DFT results

Task: estimate the r²SCAN result for Pb2CrO4 (I41/acd).
Answer: total spin moment per formula unit 0.00 μB

Q: What does r²SCAN give for Rb2AgGdF6 (No. 225)?
A: The total spin moment per formula unit is 7.0 μB.

Q: What does r²SCAN give for Fe6C (No. 12)?
A: The total spin moment per formula unit is 15.00 μB.

Q: What does HSE06 give for WFe4 (No. 69) (remark: other calculations of this phase find no net moment)?
A: The total spin moment per formula unit is 10.44 μB.

Q: What does r²SCAN give for Li2Rh5Zn2Ga (No. 166)?
A: The total spin moment per formula unit is 0.00 μB.

Q: What does r²SCAN give for Fe5B2Ge (No. 140)?
A: The total spin moment per formula unit is 11.59 μB.

Q: What does r2SCAN+U give for cubic perovskite potassium manganese fluoride (No. 221)?
A: The total spin moment per formula unit is 0.00 μB.

Q: What does r²SCAN give for Mo2F (No. 60)?
A: The total spin moment per formula unit is 0.00 μB.

Task: estimate the r2SCAN+rVV10 result for lanthanum disilicide (LaSi2) (No. 191).
Answer: total spin moment per formula unit 0.00 μB

Q: What does TM give for chromium disulfide (CrS2) (No. 205)?
A: The total spin moment per formula unit is 2.06 μB.

Q: What does PBEsol give for PtNiCu3 (R3m)?
A: The total spin moment per formula unit is 0.44 μB.

Q: What does r²SCAN give for In11Sn (No. 191)?
A: The total spin moment per formula unit is 0.00 μB.